Computed values

In₂Se₃ (No. 109)
functional: r2SCAN+rVV10
In 5s orbital occupancy per atom: 1.0
In 5s-band center vs. VBM (occupied states): -5.58 eV
In 5p orbital occupancy per atom: 1.6
Se 4p orbital occupancy per atom: 4.5
Se 4p-band center vs. VBM (occupied states): -1.92 eV

L12 TiPt₃, Sn substituting for Ti, 12.5% Sn substitution
functional: r²SCAN
lattice constant a: 3.934 angstrom
mean distance between the dopant and its 12 nearest neighbours: 2.841 angstrom
relative change in mean atomic volume: 1.038 %

YUS₄ (No. 12)
functional: r2SCAN+rVV10 shifted to the HSE06 gap
refractive index at 589 nm in a direction 4° from the a axis: 2.40
refractive index at 589 nm for light polarized along b: 2.73
refractive index at 589 nm nearly normal to the ab plane: 2.78

MnPt (001) (P4/mmm) on a ZnSiAs₂ (100) (I4̄2d) substrate
functional: r2SCAN+rVV10
shortest interatomic distance across the interface: 2.39 angstrom
interface dipole barrier: 0.14 eV

HfTiIr₂Co₂Zn₂ (No. 115), neutral Zn vacancy (site 1 of 2), 32-atom cell, chemical potentials of the pure elements
functional: MACE-MPA-0 (machine-learned potential)
E_f: 2.52 eV

ordered GaTe₀.₃₇₅Se₀.₆₂₅ (No. 8), sheet, number of layers: 1
functional: HSE06+D3
cleavage energy: 0.19 J/m2

Ca3Pd5Zn2 (P4/mbm)
functional: r²SCAN
interband contribution to ε_2 at 0.5 eV: 60
interband contribution to ε_2 at 0.75 eV: 36
interband contribution to ε_2 at 1 eV: 34
interband contribution to ε_2 at 1.25 eV: 23
interband contribution to ε_2 at 1.5 eV: 15
interband contribution to ε_2 at 2 eV: 13

BiIn₃S₄ (No. 9), electrons
functional: r2SCAN+SOC
remark: The undoped crystal's own electrons and holes change the coefficient by 10 μV/K or more up to 10¹⁸ per cm³ at 900 K, and the second set's often at heavier doping and lower temperature too. Those values hang on the gap, and on giving electrons and holes the same relaxation time. r2SCAN usually makes a gap too narrow. HSE06 gives these bands a gap of 1.05 eV
600 K Seebeck coefficient when doped to 1e+18 carriers per cubic centimeter: -429 uV/K
600 K Seebeck coefficient when doped to 1e+19 carriers per cubic centimeter: -237 uV/K
600 K Seebeck coefficient when doped to 1e+20 carriers per cubic centimeter: -88 uV/K

Sb₂S₂Te, sheet, bilayer, one layer rotated by 180°, S directly above S
functional: rev-vdW-DF2
adhesion energy between the two layers: 0.166 J/m2

FeV₂O₄ (No. 227)
functional: r2SCAN+D4
C33: 288 GPa
C44: 70.9 GPa
C66: 70.9 GPa

Y₂Pd₂Al (No. 15)
functional: r²SCAN
bulk modulus: 98 GPa

TiNiPtGa (No. 119)
functional: r²SCAN
interband contribution to ε_2 at 0.5 eV: 28
interband contribution to ε_2 at 0.75 eV: 36
interband contribution to ε_2 at 1 eV: 37
interband contribution to ε_2 at 1.25 eV: 33
interband contribution to ε_2 at 1.5 eV: 35
interband contribution to ε_2 at 2 eV: 26